DFT results

Eu2Cu(SO4)2(TeO3)2 (space group P-1), (011) surface, ending in half a plane of O over O, half a plane of S, O, half a plane of O and Eu | r²SCAN | on-site magnetic moment μ of the outermost Eu atoms: 6.00 μB | on-site magnetic moment μ of the outermost Cu atoms: 0.55 μB
double perovskite Sr2GdRuO6(010) slab, O-terminated, with O and Sr beneath | r²SCAN | on-site magnetic moment μ of the outermost Ru atoms: 1.37 μB | on-site magnetic moment μ of the outermost Gd atoms: 6.73 μB
zinc nickel oxide ZnNi4O5 (space group C2/m, monoclinic), (101) slab, ZnNi4O5-terminated, with ZnNi4O5 beneath | r2SCAN+U | on-site magnetic moment μ of the outermost Ni atoms: 1.65 μB
manganese palladium silicide MnPdSi (space group P-62m, hexagonal), (20-21) slab, terminated by a half layer of Pd, with MnSi, pattern: 2 of 2 that end so beneath | r²SCAN | on-site magnetic moment μ of the outermost Mn atoms: 3.93 μB